Ti (Im-3m)
functional: DFT (PBEsol)
unit cell volume (2 atoms): 33.09 Å³

Rh2 Ti1 (Cmmm)
functional: r2SCAN meta-GGA
cell volume (12 atoms): 170.8 Å³